Simulation summary

crystal, space group, functional, remark, total spin moment per formula unit [μB]
CrWVO6, P-42_1m, PBEsol, -, 4.89
MgMnCu4Si2S8, Pm, PBEsol, another spin order may be lower, 5.00
CsZn2AlTe4, P2/c, HSEsol, -, 0.00
MnRh2Ga, Fm-3m, r²SCAN+rVV10, other calculations of this phase find no net moment, 4.34
KNa2AlH6, R3, r²SCAN, -, 0.00
Nb5Ge3, I4/mcm, r²SCAN-L, -, 0.00
NaMn2F6, P-31c, PBE, -, 9.0
LiMnFeO4, Imma, r²SCAN+rVV10, -, 2.00
Ba3SrCo4O12, Pmm2, r²SCAN+U, the magnetic order is undecided, 0.00
MgAu2P4, I4_1/a, r²SCAN, -, 0.00
corrosive sublimate (HgCl2), Pnnm, r²SCAN, -, 0.00
U2Cu4As5, I4/mmm, LDA, other calculations of this phase find no net moment, 3.34
CuRuO5, C2/c, r²SCAN+rVV10, the magnetic order is undecided, 0.44
TiCoGe, P-62m, r²SCAN, -, 0.00
Ni7CuN2, P4/mmm, HSE06, another spin order may be lower, 3.65
Ra8Sn3Bi, Pm-3m, r²SCAN, the magnetic order is undecided, 0.92